SevenNet-l3i5 (machine-learned potential) predicts that monoclinic FeCr2Se4 (C2/m, monoclinic) has a unit cell volume of 268.2 Å³ and a number of formula units Z of 2.
HSE06 gives Ge4Si (I4/mmm) a unit cell volume of 186.8 Å³ and a number of atoms in the cell of 10.